DFT results

crystal, space group, case, functional, remark, mean electron mass [electron masses], lab value
SnBaO3, Pnma, -, r2SCAN, -, 0.45, "SnBaO3 (phase not stated): electron mass 0.19 m_e (film, La-doped, extrapolated to conduction band minimum, IR spectroscopy and ellipsometry)"
SrPbBa2O4, P4/mmm, -, r2SCAN, -, 0.39, -
SnHgTl2S4, I-42m, -, r2SCAN+rVV10, -, 0.57, -
AlPoCl, Pnnm, -, r2SCAN+rVV10, -, 0.29, -
MgHBr, Pbca, -, r2SCAN+rVV10, -, 0.55, -
La2HgS4, C2/m, -, r2SCAN+rVV10, -, 1.10, -
MgRb4Br6, R-3c, -, r2SCAN+rVV10, -, 0.37, -
Se, C2221, -, HSE12, -, 0.68, -
Pb2P2Se6, P21/c, -, r2SCAN+rVV10, -, 0.58, -
ordered Ca3As1.5P0.5, Cm, -, mTASK, -, 0.58, -
K2NpI6, R-3, -, r2SCAN+rVV10, -, 9.80, -
C10H10Br4N2Pt, C2/m, on the lattice of C10H10Cl4N2Pt, rVV10, -, 2.28, -
FeSeS, P21/c, -, r2SCAN, -, 1.70, -
ThTe3, Cmcm, -, r2SCAN+rVV10, -, 0.33, -
BiAlO3, P21/c, -, r2SCAN, -, 0.92, -
NpLi3O4, I4/mmm, -, r2SCAN, -, 4.80, -
XeCl4, I4/m, at 4 GPa, r2SCAN+D3(BJ)-ATM, -, 0.59, -
Cd2HgMgSSe3, Pm, -, r2SCAN, -, 0.11, -
betaII-MnLi2SiO4, -, -, r2SCAN+U, -, 0.51, -
CoCsO2, Cmce, -, r2SCAN+U, -, 38.00, -
In2MnTl2Cl6, C2/m, -, r2SCAN+U+rVV10, -, 0.60, -
C10H9N3O4, P-1, -, r2SCAN+rVV10, -, 7.80, -
Ca2Cs2H2Cl3F, Cmcm, -, TM, -, 0.59, -
TiZrGe2O8, I-4, +2.4% biaxial strain in the (001) plane, PBEsol, doubtful, 6.88, -